PBEsol run on InAl3Pt4Ta4 (P-43m) finished: formation energy = -0.58 eV per atom
PET-OMat-S (machine-learned potential) run on GaInSSe2 (Cc) finished: formation energy = -0.57 eV per atom
r2SCAN run on MnxFe1−xCoP (x = 0.25) (Pnma), chemically disordered alloy finished: formation energy = -0.48 eV per atom
r2SCAN0 run on MgLu2S4 thiospinel finished: formation energy = -2.25 eV per atom
r2SCAN run on AuNiMn4N2 (P-6m2) finished: formation energy = -0.39 eV per atom
PBEsol run on Ti4FeRh (P4/mmm) finished: formation energy = -0.45 eV per atom
r2SCAN run on Pt5Ge2 (C2/c) finished: formation energy = -0.36 eV per atom
vdW-DF-C09 run on Re2S3Se (Pm) finished: formation energy = -0.52 eV per atom
r2SCAN run on Hf4FeCo (I422) finished: formation energy = -0.11 eV per atom
r2SCAN run on AlMn6YGe5 (P-6m2) finished: formation energy = -0.30 eV per atom
r2SCAN run on Co3FeSmB (P6/mmm) finished: formation energy = -0.21 eV per atom
HSE06+D3 run on CuGd2BaO5 (Pnma) finished: formation energy = -2.86 eV per atom